We ran DFT-r2SCAN on HfTaN (space group P-3m1) and found that its total magnetic moment per formula unit is 0.00 μB.

When MnRhPtAl (space group No. 216) is calculated with MS0 (remark: another spin order may be lower), the magnetic moment is 4.93 μB per formula unit.

We ran DFT-r2SCAN on Li$_{3}$Mn$_{2}$O$_{4}$ (space group No. 112) and found that its total spin moment is 1.00 μB/formula unit.

We ran r2SCAN+U on Mn$_{5}$TeO$_{8}$ (space group No. 166) and found that its magnetic moment is 5.00 μB per formula unit.